First-principles data

Within DFT-r2SCAN, Nd2O2S in P-3m1, no. 164 is found to have an rms displacement of Nd along c at 298 K of 0.066 Å, a root mean square atomic displacement (Nd, ⊥ c, 298 K) of 0.065 Å, an rms displacement of O along c at 298 K of 0.077 Å, a root mean square atomic displacement (O, ⊥ c, 298 K) of 0.078 Å, an rms displacement of S along c at 298 K of 0.073 Å and a root mean square atomic displacement (S, ⊥ c, 298 K) of 0.080 Å.
Within r²SCAN+rVV10, the silver iodide AgI in P63mc, no. 186 is found to have an rms displacement of Ag along c at 298 K of 0.196 Å, a root mean square atomic displacement (Ag, ⊥ c, 298 K) of 0.209 Å, an rms displacement of I along c at 298 K of 0.163 Å and a root mean square atomic displacement (I, ⊥ c, 298 K) of 0.182 Å.
Within DFT-r2SCAN, Ca3Ga2Sn2SiO12 in I41/acd, no. 142 is found to have an rms displacement of Si along c at 298 K of 0.056 Å, a root mean square atomic displacement (Si, ⊥ c, 298 K) of 0.060 Å, an rms displacement of O along c at 298 K of 0.075 Å and a root mean square atomic displacement (O, ⊥ c, 298 K) of 0.075 Å.
Within DFT-r2SCAN, KSi2N3 in Cmc21, no. 36 is found to have a K a-axis RMS displacement at 298 K of 0.071 Å, a K rms displacement from equilibrium along b, ⟨u_b²⟩^(1/2), at 298 K of 0.074 Å, an rms displacement of K along c at 298 K of 0.073 Å, a Si a-axis RMS displacement at 298 K of 0.049 Å, a Si rms displacement from equilibrium along b, ⟨u_b²⟩^(1/2), at 298 K of 0.051 Å and an rms displacement of Si along c at 298 K of 0.050 Å.
the strontium zinc sulfide Sr2ZnS3 in Pnma, no. 62 was studied in DFT-r2SCAN, where its S a-axis RMS displacement at 298 K equals 0.095 Å, its S rms displacement from equilibrium along b, ⟨u_b²⟩^(1/2), at 298 K equals 0.094 Å and its rms displacement of S along c at 298 K equals 0.096 Å.
Within DFT-r2SCAN, the scandium aluminum nitride ScAlN2 in Pmc21, no. 26 is found to have a Sc a-axis RMS displacement at 298 K of 0.061 Å, a Sc rms displacement from equilibrium along b, ⟨u_b²⟩^(1/2), at 298 K of 0.062 Å, an rms displacement of Sc along c at 298 K of 0.077 Å, an Al a-axis RMS displacement at 298 K of 0.067 Å, an Al rms displacement from equilibrium along b, ⟨u_b²⟩^(1/2), at 298 K of 0.062 Å and an rms displacement of Al along c at 298 K of 0.067 Å.
Within DFT-r2SCAN, the calcium chromium nitride Ca3CrN3 in Cmcm, no. 63 is found to have a Ca a-axis RMS displacement at 298 K of 0.081 Å, a Ca rms displacement from equilibrium along b, ⟨u_b²⟩^(1/2), at 298 K of 0.082 Å, an rms displacement of Ca along c at 298 K of 0.077 Å, a Cr a-axis RMS displacement at 298 K of 0.067 Å, a Cr rms displacement from equilibrium along b, ⟨u_b²⟩^(1/2), at 298 K of 0.062 Å and an rms displacement of Cr along c at 298 K of 0.066 Å.
MgSiF6 in R-3, no. 148 was studied in DFT-r2SCAN, where its rms displacement of Mg along c at 298 K equals 0.078 Å, its root mean square atomic displacement (Mg, ⊥ c, 298 K) equals 0.080 Å, its rms displacement of Si along c at 298 K equals 0.070 Å, its root mean square atomic displacement (Si, ⊥ c, 298 K) equals 0.072 Å, its rms displacement of F along c at 298 K equals 0.103 Å and its root mean square atomic displacement (F, ⊥ c, 298 K) equals 0.101 Å.
Within DFT-r2SCAN, the strontium scandium iridium oxide Sr3ScIrO6 in R-3c, no. 167 is found to have an rms displacement of Sr along c at 298 K of 0.076 Å, a root mean square atomic displacement (Sr, ⊥ c, 298 K) of 0.073 Å, an rms displacement of Sc along c at 298 K of 0.063 Å, a root mean square atomic displacement (Sc, ⊥ c, 298 K) of 0.064 Å, an rms displacement of Ir along c at 298 K of 0.050 Å and a root mean square atomic displacement (Ir, ⊥ c, 298 K) of 0.055 Å.
Within DFT-r2SCAN, the copper titanium oxide Cu2Ti3O8 in C2/m, no. 12 is found to have an O a-axis RMS displacement at 298 K of 0.079 Å, an O rms displacement from equilibrium along b, ⟨u_b²⟩^(1/2), at 298 K of 0.072 Å and an rms displacement of O along c at 298 K of 0.077 Å.
Ba3SrS4 in Cmmm was studied in r²SCAN+rVV10, where its S a-axis RMS displacement at 298 K equals 0.102 Å, its S rms displacement from equilibrium along b, ⟨u_b²⟩^(1/2), at 298 K equals 0.103 Å and its rms displacement of S along c at 298 K equals 0.102 Å.
the calcium iron gallium oxide Ca2FeGaO5 in Pnma, no. 62 was studied in r²SCAN+U, where its Ga a-axis RMS displacement at 298 K equals 0.071 Å, its Ga rms displacement from equilibrium along b, ⟨u_b²⟩^(1/2), at 298 K equals 0.062 Å, its rms displacement of Ga along c at 298 K equals 0.070 Å, its O a-axis RMS displacement at 298 K equals 0.091 Å, its O rms displacement from equilibrium along b, ⟨u_b²⟩^(1/2), at 298 K equals 0.085 Å and its rms displacement of O along c at 298 K equals 0.082 Å.
Ba5Re3O15Cl in P63cm, no. 185 was studied in DFT-r2SCAN, where its rms displacement of Ba along c at 298 K equals 0.102 Å, its root mean square atomic displacement (Ba, ⊥ c, 298 K) equals 0.099 Å, its rms displacement of Re along c at 298 K equals 0.087 Å, its root mean square atomic displacement (Re, ⊥ c, 298 K) equals 0.085 Å, its rms displacement of O along c at 298 K equals 0.127 Å and its root mean square atomic displacement (O, ⊥ c, 298 K) equals 0.116 Å.
TlSCN in Pbcm, no. 57 was studied in DFT-r2SCAN, where its Tl a-axis RMS displacement at 298 K equals 0.210 Å, its Tl rms displacement from equilibrium along b, ⟨u_b²⟩^(1/2), at 298 K equals 0.215 Å, its rms displacement of Tl along c at 298 K equals 0.185 Å, its C a-axis RMS displacement at 298 K equals 0.163 Å, its C rms displacement from equilibrium along b, ⟨u_b²⟩^(1/2), at 298 K equals 0.165 Å and its rms displacement of C along c at 298 K equals 0.209 Å.
the barium calcium indium oxide BaCa2In6O12 in P-6, no. 174 was studied in DFT-r2SCAN, where its rms displacement of O along c at 298 K equals 0.074 Å and its root mean square atomic displacement (O, ⊥ c, 298 K) equals 0.083 Å.
Within r²SCAN+rVV10, Ba2MgSbAs in Cmc21, no. 36 is found to have a Sb a-axis RMS displacement at 298 K of 0.095 Å, a Sb rms displacement from equilibrium along b, ⟨u_b²⟩^(1/2), at 298 K of 0.103 Å, an rms displacement of Sb along c at 298 K of 0.142 Å, an As a-axis RMS displacement at 298 K of 0.098 Å, an As rms displacement from equilibrium along b, ⟨u_b²⟩^(1/2), at 298 K of 0.114 Å and an rms displacement of As along c at 298 K of 0.100 Å.